Computed values

At the r2SCAN level, Lu2Si2O7 (C2/m) (at 600 K) shows a phononic part of the thermal conductivity of 4.4 W/m·K, a κ_L (isotopically pure) of 4.4 W/m·K, a lattice contribution to the thermal conductivity with 100 nm grains of 3.1 W/m·K, a lattice component of thermal diffusivity of 1.5 mm²/s, a C_V/V of 2.92 MJ/(m³ K) and a mode-heat-capacity-weighted average anharmonic linewidth as a percentage of frequency of 3.8. At the r2SCAN+rVV10 level, Cu2InAlTe4 (I-42m) shows a root-mean-square displacement of copper along the c axis at 298 K of 0.136 Å, a u_rms of Cu perpendicular to c at 298 K of 0.130 Å, a root-mean-square displacement of indium along the c axis at 298 K of 0.117 Å, a u_rms of In perpendicular to c at 298 K of 0.115 Å, a root-mean-square displacement of aluminum along the c axis at 298 K of 0.106 Å and a u_rms of Al perpendicular to c at 298 K of 0.109 Å. According to r2SCAN, Ca5V3O12(O2) (P63/m) has a ΔH_f of -2.90 eV/atom. According to r2SCAN, Cr3Be3C (Fd-3m) has a bulk modulus B_0 of 161 GPa. At the r2SCAN level, In6IrO12 (R-3) shows an average Bader volume of In of 11.8 Å^3, an average Bader volume of Ir of 10.7 Å^3 and an average Bader volume of O of 12.6 Å^3. At the r2SCAN level, Y3CuAg (Cmcm) shows an Y 4d PDOS at E_F (states/eV/Y atom) of 0.71, a Cu 3d PDOS at E_F (states/eV/Cu atom) of 0.081 and an Ag 4d PDOS at E_F (states/eV/Ag atom) of 0.049. At the r2SCAN+rVV10 level, the (0001) surface of WMo3Se8 (P-6m2) (ending in Se over Mo, Se, Se and W, from the bulk band edges) shows an E_vac − E_CBM of 4.17 eV. At the r2SCAN+rVV10 level, C8H8EuNO9 (P-1) shows a nearest-neighbour H–O distance of 0.97 Å, a nearest-neighbour H–C distance of 1.08 Å, a nearest-neighbour C–O distance of 1.25 Å, a nearest-neighbour N–O distance of 1.32 Å, a closest C–C contact distance of 1.38 Å and a nearest-neighbour Eu–O distance of 2.36 Å. According to PET-OMat-S (machine-learned potential), NaMoCl6 (R-3) has an elastic constant C44 of 6.13 GPa, a polycrystalline Poisson's ratio ν (Hill average) of 0.237, a longitudinal wave speed c_L in a polycrystal of 2.424 km s⁻¹, a polycrystalline transverse sound velocity of 1.423 km s⁻¹ and an elastic Debye temperature θ_D of 155.6 K. According to HSE06, a C_O center in cassiterite (SnO2) (remark: shallow levels aren't counted) has a most negative stable charge state of -1 e. At the PET-MAD-S 1.6 (machine-learned potential) level, Nb4Al3 (P6/mmm) shows a frequency of the lowest Γ-point optical mode (negative values denote imaginary frequencies) of 138.4 1/cm. According to r2SCAN, Ti2Mn2RuIrSi2 (P-4m2) has an unscreened plasma energy of the conduction electrons of 2.50 eV, a smallest principal Drude plasma energy ħω_p of 2.44 eV, a lowest plasmon excitation energy of 20.75 eV, a total solar absorptance of an opaque surface of 50 %, a daylight transmittance of a 10 nm film of 12 % and a width of the photon-energy range with hyperbolic dispersion of 0.00 eV. According to r2SCAN, Sc2PtAl8 (P4/mmm) (remark: metallic, and in good metals electrons carry most of the heat) has a bulk-to-shear modulus ratio of 1.46, a longitudinal wave speed c_L of 6.69 km s⁻¹, a speed of sound (transverse waves) of 4.01 km s⁻¹, a mean sound velocity v_m of 4.43 km s⁻¹, a Debye temperature of 511 K and a minimum lattice thermal conductivity of 1.2 W/m·K. At the HSE06 + SOC level, holes in MgHgCd2S4 (I-42m) shows a thermoelectric power at 600 K and a carrier density of 1e+18 cm⁻³ of 701 μV/K, a thermoelectric power at 600 K and a carrier density of 1e+19 cm⁻³ of 503 μV/K, a thermoelectric power at 600 K and a carrier density of 1e+20 cm⁻³ of 309 μV/K and a thermoelectric power at 600 K and a carrier density of 1e+21 cm⁻³ of 135 μV/K. According to r2SCAN+rVV10 shifted to the HSE06 gap, Ac2NpN2Te2 (C2/m) has a refractive index along the b axis at 589 nm of 1.82, an index of refraction at 12° to the a-axis for a wavelength of 589 nm of 2.77 and a refractive index n for 589 nm light polarised at 20° to the c axis of 2.90. At the r2SCAN level, Ba2NiSi3 (Fmmm) shows a D(E_F) of 0.70 per eV per atom. At the r2SCAN level, Pd6As2Se (C2/m) shows an average partial charge on palladium by Bader partitioning of -0.01 e, an average partial charge on arsenic by Bader partitioning of 0.20 e and an average partial charge on selenium by Bader partitioning of -0.31 e. According to r2SCAN+rVV10, Au5Sn2Sb2 (C2/m) has a reflectivity for light of wavelength 450 nm of 62 %, a reflectivity for light of wavelength 550 nm of 63 %, a reflectivity for light of wavelength 633 nm of 63 % and a reflectivity for light of wavelength 650 nm of 63 %. According to HSE06, C on O's site in RbNbO3 (P4mm) (site 2c at 0.5 0 0.6) has a (4+/3+) CTL above the VBM of 2.01 eV, a (4+/3+) CTL below the CBM of 1.05 eV, a (1−/2−) CTL above the VBM of 2.55 eV and a (1−/2−) CTL below the CBM of 0.51 eV. At the PBE0 level, a nearest-neighbor Ge_La–Hf_La pair in A-type La2O3 (remark: the host may rearrange around Ge_La–Hf_La(0)) shows a (2+/0) CTL above the VBM of 3.68 eV. According to r2SCAN, the Ta3Ga2(100) surface (P4/mbm) (terminated by half a plane of Ta, with Ga beneath) has a γ_surf of 2.61 J m⁻². According to r2SCAN+U, KMnPO3F3 (P21/c) has a V_zz(K) of 1.69 ×10²¹ V/m², a potassium electric field gradient (EFG) asymmetry parameter of 0.58, a magnitude of the K quadrupole coupling constant of 2.46 MHz, a highest K NQR frequency of 1.30 MHz, a V_zz(P) of 7.33 ×10²¹ V/m² and a phosphorus electric field gradient (EFG) asymmetry parameter of 0.23. According to r2SCAN+rVV10, CaIn2SnBi2 (Pmc21) has a nearest-neighbour Sn–Bi distance of 3.00 Å, a nearest-neighbour In–Bi distance of 3.12 Å, a closest In–In contact distance of 3.17 Å and a nearest-neighbour Ca–Sn distance of 3.31 Å. At the r2SCAN, against HSE06's band edges level, a Cl_i center in YTiNbO6 (P21/c) shows a defect donor level below the conduction band edge of 2.55 eV, an acceptor charge transition level referenced to the VBM of 2.40 eV and an ionisation energy of the defect's deepest level with respect to the closer band edge of 2.40 eV.